First-principles data

Q: What does r2SCAN meta-GGA give for Cu4Zr3SiGe (P-6, no. 174)?
A: The volume of the conventional unit cell (Z = 1) is 140.5 Å³ and the volume per atom is 15.61 Å³.

Task: estimate the WC result for ReFePd (P3m1) (remark: not the ground state; doubtful).
Answer: volume of the conventional unit cell 39.87 Å³ and number of formula units Z 1